Computed values

| formula | symmetry | system | method | remark | result |
|---|---|---|---|---|---|
| rhombohedral Ag3NSeO3 | #161 | oxygen-site carbon | r2SCAN with HSE06 band edges | - | charge-state transition level (+1/+2) referenced to the VBM 0.51 eV; charge-state transition level (+1/+2) under the CBM 1.35 eV; charge-state transition level (0/+1) referenced to the VBM 1.01 eV; charge-state transition level (0/+1) under the CBM 0.84 eV |
| monoclinic intermetallic MgPtSn2 | #11 | - | r2SCAN | - | 5d orbital population per Pt atom (occupied states) 9.1; centre of gravity of the occupied Pt 5d states with respect to the Fermi energy -4.13 eV; 5s orbital population per Sn atom (occupied states) 1.5; centre of gravity of the occupied Sn 5s states with respect to the Fermi energy -7.80 eV; 5p orbital population per Sn atom (occupied states) 2.9; centre of gravity of the occupied Sn 5p states with respect to the Fermi energy -4.02 eV |
| In(NO3)3 | Cc | - | r2SCAN | - | C44 15.6 GPa; C55 13.4 GPa; C66 10.4 GPa; C15 2.1 GPa; C25 -8.0 GPa; C35 -0.5 GPa |
| tetragonal BaCoRhGe2 (barium cobalt rhodium germanide) | #119 | (103) surface plane, Rh termination above Ge and, on the other side, Co termination above Ge | r2SCAN | - | mean surface energy γ 0.97 J/m^2; azimuthally averaged mean surface stress (tensile > 0) -0.2 N/m |
| (100)-oriented B-phase VO2 surface | - | O termination above V and 2 O | r2SCAN | - | surface energy γ 0.8 J/m^2 |
| monoclinic Mn2HfSe6 (manganese hafnium selenide) | #12 | - | r2SCAN+rVV10 | - | exfoliation energy (E_exf) 19.8 meV/Å^2; layer exfoliation energy (ΔE_exf) 74 meV per atom; monolayer E_vac − E_VBM 5.40 eV |
| monoclinic In5GaSe6 (indium gallium selenide) | #8 | under biaxial strain of +2% in the (001) plane | HSE06+D3 | - | average volume per atom 30 Å³/atom |
| monoclinic SnCdCu2TeSe3 | #8 | copper vacancy defect | r2SCAN+rVV10 with HSE06 band edges | - | charge-state transition level (-1/0) referenced to the VBM 0.04 eV; charge-state transition level (-1/0) under the CBM 0.56 eV |
| Sb in place of Si at the interface of CoSi2(111) on Si(111), type A | - | 1.95×10¹⁴ per cm² | r2SCAN | an idealized interface; this method failed its lab check | ΔφBn, doped minus clean interface -0.12 eV |
| Mn2ScSe3 | C2/m | - | r2SCAN | - | Mn–Se nearest-neighbor distance 2.69 Å; Sc–Se nearest-neighbor distance 2.73 Å |
| cubic Na16Ba6N (sodium barium nitride) | #229 | - | r2SCAN | - | Vzz(Ba) -11.9 ×10²¹ V/m²; asymmetry parameter of the electric field gradient at Ba 0.00; abs(CQ) for Ba 68.0 MHz; max. NQR freq. (Ba) 34.0 MHz; Vzz(N) 0.00 ×10²¹ V/m² |
| cubic Ba2NiPtO6 (barium nickel platinum oxide) | #225 | - | r2SCAN+U | - | R(450 nm) 16 %; R(550 nm) 8 %; R(633 nm) 19 %; R(650 nm) 25 % |
| triclinic C8H18N3OP | #2 | - | r2SCAN+rVV10 | - | energy above the hull (EAH) 145 meV per atom; energy of cohesion 4.24 eV per atom; mass density 1.28 g/cm3 |
| (001)-oriented tetragonal HfPo surface | #129 | - | r2SCAN+D4 | - | work function Φ 3.2 eV |
| tetragonal Rb3PdH5 (rubidium palladium hydride) | #127 | palladium vacancy defect, chemical potentials set by the host's decomposition products | r2SCAN with HSE06 band edges | - | formation energy at the VBM for charge state +2 -2.01 eV; formation energy at the VBM for charge state +1 -0.13 eV; formation energy at the VBM for charge state 0 1.81 eV; formation energy at the VBM for charge state -2 8.52 eV |
| Co2TaAl | Fm-3m | - | r2SCAN | - | Co 3d partial density of states at the Fermi level per eV per Co atom 0.15; Ta 5d partial density of states at the Fermi level per eV per Ta atom 0.31; Al 3p partial density of states at the Fermi level per eV per Al atom 0.11 |
| monoclinic SrCrVO5 (strontium chromium vanadium oxide) | #15 | 600 K | r2SCAN+U | - | median free path ℓ of the phonons that carry heat 5.9 nm; median group velocity of heat-carrying phonons 3.0 km/s; κ-weighted median phonon relaxation time 1.9 ps |
| monoclinic C6H12N2S2 | #14 | - | HSE06 | - | calculated VBM–CBM gap 5.2 eV |
| P6_3/mmc K3Bi (0001)/R-3 La4Ti3O12 (01-12) | - | - | r2SCAN+rVV10 with HSE06 band edges | - | valence-band offset (K3Bi minus La4Ti3O12) 3.11 eV; conduction-band offset (K3Bi minus La4Ti3O12) -1.22 eV |
| hexagonal GaHf4AsN2 | #187 | - | r2SCAN | metallic, and in good metals electrons carry most of the heat | electronic thermal conductivity from the Wiedemann–Franz law at 300 K 16 W/mK; bulk-to-shear modulus ratio 1.61; vl 5.17 km/s; shear-wave speed cs 3.01 km/s; average elastic wave velocity vm 3.34 km/s; ΘD 400 K; κ_min 1.0 W/mK |
| Mg3In12Bi | P4/mmm | - | r2SCAN | - | In 5s partial density of states at the Fermi level per eV per In atom 0.12; In 5p partial density of states at the Fermi level per eV per In atom 0.31; Bi 6s partial density of states at the Fermi level per eV per Bi atom 0.042; Bi 6p partial density of states at the Fermi level per eV per Bi atom 0.62 |
| tetragonal Ba2WS5 (barium tungsten sulfide) | #107 | - | HSE06 with spin–orbit coupling | - | thermoelectric power of the undoped crystal at 600 K with density-of-states scattering 86 uV/K; thermoelectric power of the undoped crystal at 900 K with density-of-states scattering -9 uV/K |
| monoclinic intermetallic TiAl | #8 | - | r2SCAN | - | near-Fermi-level density of states (DOS, window half-width ≈ 0.2 eV) 0.463 states/eV per atom; directionally averaged bare plasma frequency 3.384 eV; direction-averaged ρλ 17.59 10⁻¹⁶ Ω m² |
| CuAl2CrTi2S8 | Cm | - | r2SCAN | - | Vzz(Cu) 1.52 ×10²¹ V/m²; asymmetry parameter of the electric field gradient at Cu 0.44; abs(CQ) for Cu 8.08 MHz; max. NQR freq. (Cu) 4.17 MHz; Vzz(Cr) -1.26 ×10²¹ V/m²; asymmetry parameter of the electric field gradient at Cr 0.18 |